Simulation summary

CsCl-type nickel monoaluminide
functional: LAK
cell volume (2 atoms): 24.07 Å³

InGaNAs in #160
functional: DFT-PBE
conventional cell volume (hexagonal axes, 12 atoms): 236.9 Å³